Compound, Symmetry, Theory, Result
Al1 B8 Hf3, "P6/mmm, hexagonal", r²SCAN, distance to the convex hull 50 meV/atom; cohesive energy per atom 6.79 eV atom⁻¹; DOS at the Fermi level 0.13 per eV per atom; unrenormalized Sommerfeld coefficient γ0 3.6 mJ/(mol K²); density 9.39 g/cm³; formation energy per atom including spin-orbit coupling -0.768 eV atom⁻¹
Ag3InCl8, C2/m, r2SCAN+rVV10, distance to the convex hull 27 meV/atom; cohesive energy per atom 2.76 eV atom⁻¹; DOS at the Fermi level 0.46 per eV per atom; unrenormalized Sommerfeld coefficient γ0 13.0 mJ/(mol K²); density 4.15 g/cm³
Cu1 Ga2 Pd1 Ti2, "P-6m2, hexagonal", PBEsol+DMFT, γ 15.456 mJ/(mol K²)
Zr2IrCo3, R-3m, PBEsol+DMFT, γ 24.414 mJ/(mol K²)